Calculated properties

Compound & Symmetry & System & Theory & Remark & Lowest ω$_{opt}$(Γ) (< 0 if imaginary) [cm^-1] \\
\hline
1T-PdSe2 & P-3m1 & at 4 GPa & optPBE-vdW & doubtful: the k-mesh, or the interpolation on it, may be too coarse & 106.2 \\